{"formula": "rhombohedral Sr6ScAl(BO3)6", "sg": "#148", "xc": "r²SCAN for the defects, against the other code's G0W0 band edges", "p-type Fermi-level pinning energy relative to the G₀W₀ valence band maximum [eV]": 1.92, "n-type Fermi-level limit below the G₀W₀ conduction band edge [eV]": 2.06}